Computed values

DFT-r2SCAN predicts that Li3Ti4O9 in C2/m has a unit cell volume (Z = 2) of 309.1 Å³ and a volume per atom of 9.660 Å³.
DFT-HSE06 predicts that orthorhombic Be2GeSiN4 in Pmc21 has a unit-cell volume of 138.9 Å³ and a number of atoms in the cell of 16.
r2SCAN+U gives orthorhombic Fe3Mn2F13 in Cmmm a conventional cell volume of 965.5 Å³, a number of formula units Z of 4 and a volume per atom of 13.41 Å³.
r2SCAN+rVV10 gives monoclinic VAlSeS3 in P21/m a unit cell volume of 526.8 Å³ and a number of atoms in the cell of 24.
DFT-PBEsol gives hexagonal Cd5CaO6 in P-62m a unit cell volume (12 atoms) of 183.3 Å³.
DFT-PBE predicts that Ti2ZrVO8 in C222 has a cell volume of 293.2 Å³, a number of atoms in the cell of 24 and a volume per atom of 12.22 Å³.
DFT (LDA) predicts that orthorhombic ordered SnS0.75Te0.25 in Amm2 has a unit cell volume (16 atoms) of 396.4 Å³.
r2SCAN+U+rVV10 gives orthorhombic MnLiCl4 in Fdd2 a unit-cell volume (48 atoms) of 999.8 Å³.
DFT-HSE06 gives CsAlSe3 in Cc a unit cell volume (20 atoms) of 698.2 Å³ and a volume per atom of 34.91 Å³.
rev-vdW-DF2 gives GaAlTeS in P3m1 a cell volume V of 105.4 Å³, a number of formula units Z of 1 and a volume per atom of 26.35 Å³.
HISS predicts that CdPb3Se3Te in R3m has a conventional cell volume (hexagonal axes) of 778.6 Å³ and a number of formula units Z of 3.
DFT-PBE gives hexagonal CrLaGe3 in P63/mmc a unit cell volume (Z = 2) of 192.3 Å³.
PET-OMat-S (machine-learned potential) gives orthorhombic SnCd2GeAs4 in Ama2 a volume of the unit cell of 908.2 Å³ and a number of formula units Z of 4.
MACE-MPA-0 (machine-learned potential) predicts that SnSi2 in C2/m has a volume of the conventional unit cell (24 atoms) of 589.6 Å³ and a volume per atom of 24.57 Å³.
DFT-r2SCAN predicts that orthorhombic AuHf3C in Cmcm has a cell volume (Z = 4) of 348.0 Å³.
DFT-r2SCAN predicts that CoAg2PdIn2 in P3m1 has a cell volume V of 103.1 Å³ and a number of atoms in the cell of 6.
DFT-HSE06 gives triclinic ZrHfPb2O6 in P1 a volume of the conventional unit cell of 144.6 Å³ and a number of atoms in the cell of 10.
HISS gives orthorhombic ScY2 in Cmcm a unit cell volume (12 atoms) of 376.7 Å³.
TM gives hexagonal Nb2Mg4S9 in P63/m a unit-cell volume of 607.2 Å³, a number of atoms in the cell of 30 and a volume per atom of 20.24 Å³.
DFT-r2SCAN predicts that orthorhombic CuLi3Cl4 in Pmn21 has a volume of the conventional unit cell of 321.6 Å³ and a number of formula units Z of 2.
r2SCAN+rVV10 predicts that trigonal InMg3LiTe4 in P3m1 has a unit cell volume of 284.3 Å³ and a number of atoms in the cell of 9.
DFT-PBEsol gives InAl4Sb5 in Cm a volume of the conventional unit cell (20 atoms) of 603.1 Å³ and a volume per atom of 30.16 Å³.
DFT-r2SCAN gives trigonal B6P2AsSb3 in P3m1 a unit cell volume of 182.5 Å³, a number of atoms in the cell of 12 and a volume per atom of 15.21 Å³.
PET-OMat-S (machine-learned potential) gives LaAsSb in P4/nmm a conventional cell volume of 166.7 Å³ and a number of formula units Z of 2.
MACE-MPA-0+D3(BJ) (machine-learned potential) predicts that α-cristobalite germanium oxide has a unit cell volume of 178.9 Å³ and a number of formula units Z of 4.
N12 predicts that tetragonal Au3Hf2Mg in P4/mmm has a cell volume V of 110.1 Å³ and a number of formula units Z of 1.
vdW-DF2 predicts that BaSrGe in F-43m has a volume of the conventional unit cell of 518.3 Å³ and a number of atoms in the cell of 12.
rVV10 predicts that monoclinic Nb4TeSe3S4 in Pm has a conventional cell volume of 263.2 Å³ and a number of atoms in the cell of 12.
PET-OMAD-S+D3(BJ) (machine-learned potential) gives S in P21/c (remark: doubtful: it relaxed to a cell whose proportions differ from the given one's by over 8%) a conventional cell volume of 581.4 Å³ and a number of atoms in the cell of 28.
DFT-PBEsol gives SiS2 in P6222 a unit cell volume (Z = 3) of 234.3 Å³ and a volume per atom of 26.04 Å³.
WC gives cubic BiTlMg in F-43m a volume of the unit cell (12 atoms) of 360.6 Å³.
vdW-DF-cx gives hexagonal CuPdCa2P2 in P-6m2 a conventional cell volume of 113.5 Å³ and a number of atoms in the cell of 6.